Simulation summary

Task: estimate the r2SCAN result for rhombohedral PbTiO3 (lead titanate) (R3m).
Answer: volume of the unit cell (hexagonal axes, Z = 3) 186.3 Å³

Q: What does PBE give for ilmenite-type zinc metastannate (R-3)?
A: The volume of the unit cell (hexagonal axes) is 362.2 Å³ and the number of formula units Z is 6.